Simulation summary

Rh5Ge3 [Pbam] by DFT (r2SCAN) -> energy above hull 25 meV/atom, cohesive energy 5.33 eV/atom, states at Fermi level 0.61 per eV per atom, unenhanced Sommerfeld coefficient 11.52 mJ/(mol K²), density 10.72 g/cm³ [expt.: density 10.7 g/cm³]
MoPt [Pmma] by DFT (r2SCAN) -> isochoric heat capacity (50 K) 12.4 J/(mol K), isochoric heat capacity (100 K) 32.0 J/(mol K), isochoric heat capacity (200 K) 44.2 J/(mol K), isochoric heat capacity (298 K) 47.2 J/(mol K), isochoric heat capacity (600 K) 49.2 J/(mol K), isochoric heat capacity (1000 K) 49.6 J/(mol K)
Sc2Zr3In3 [Pmmm] by DFT (r2SCAN) -> energy above hull 55 meV/atom, cohesive energy 4.41 eV/atom, states at Fermi level 0.84 per eV per atom, unenhanced Sommerfeld coefficient 15.92 mJ/(mol K²), density 6.57 g/cm³
Ca2Ge3Ir4Zn [P-4m2] by DFT (r2SCAN) -> energy above hull 0.0 meV/atom, cohesive energy 5.25 eV/atom, states at Fermi level 0.33 per eV per atom, unenhanced Sommerfeld coefficient 7.8 mJ/(mol K²), density 10.54 g/cm³, formation energy with spin-orbit coupling -0.646 eV/atom